DFT-HSE06 gives NiAs-type MgS a magnetic moment per formula unit of 0.00 μB.
r2SCAN+rVV10 gives NaRb8 (space group I4/mmm) (remark: the magnetic order is undecided) a net magnetisation of 0.12 μB per formula unit.
PBEsol+SOC predicts that BaMn2Pb2 (space group I4/mmm) has a net magnetic moment of 0.00 μB/formula unit.
DFT-r2SCAN gives Co7Cu (space group Fm-3m) (remark: another spin order may be lower) a magnetic moment of 12.97 μB/formula unit.
DFT-r2SCAN gives DySnSbO6 (space group P312) (remark: 4f moments left out) a total magnetic moment of 0.00 μB/formula unit.
DFT-r2SCAN predicts that AlPtV (space group P6_3/mmc) has a total spin moment of 0.00 μB/formula unit.
r2SCAN+rVV10 gives Bi2In2Lu2S9 (space group P2_1/m) a magnetic moment of 0.00 μB/formula unit.
DFT-PBEsol gives As4CsRu4Sr (space group P4/mmm) a magnetic moment of 0.00 μB per formula unit.
DFT-r2SCAN predicts that BaTiO3 (space group C2) has a net magnetic moment of 0.00 μB/formula unit.
DFT-r2SCAN predicts that AsRhTh (space group P6_3mc) has a net moment per formula unit of 0.00 μB.
DFT-r2SCAN predicts that B2CGdNi2 (space group I4/mmm) has a total magnetic moment of 7.28 μB/formula unit.
DFT-r2SCAN gives Al2Pd5Pu (space group I4/mmm) a magnetic moment of 0.00 μB per formula unit.
DFT-r2SCAN predicts that AuGaMg (space group Pnma) has a magnetic moment of 0.00 μB/formula unit.
r2SCAN+rVV10 gives BaS2Se4Th2 (space group Immm) a magnetic moment per formula unit of 0.00 μB.
r2SCAN+U predicts that Br6In3Pu (space group P2_1/c) has a total magnetic moment of 5.0 μB/formula unit.
r2SCAN+rVV10 predicts that BaLa11 (space group P-3m1) (remark: the magnetic order is undecided) has a magnetic moment of 0.44 μB/formula unit.
DFT-r2SCAN gives Mn2Pd7Sn3 (space group I4/mmm) a net magnetic moment of 9.06 μB per formula unit.
DFT-r2SCAN predicts that MnTi3 (space group Immm) has a total spin moment per formula unit of 0.00 μB.
DFT-r2SCAN predicts that AsHIrNd (space group P4/nmm) (remark: 4f moments left out) has a magnetic moment of 0.00 μB per formula unit.
WC gives NbO6Ti2 (space group P-31m) a net magnetisation of 0.00 μB per formula unit.
DFT-r2SCAN gives SrPd2Ga (space group P63/mmc) a magnetic moment of 0.00 μB/formula unit.
r2SCAN+U gives Cu4FeO6Ti (space group C2/m) a net moment per formula unit of 0.00 μB.
DFT-r2SCAN predicts that In4Ni7Sn3 (space group P6/m) has a total spin moment per formula unit of 0.00 μB.
r2SCAN+rVV10 predicts that ClLaSe (space group Pnma) has a total magnetic moment of 0.00 μB per formula unit.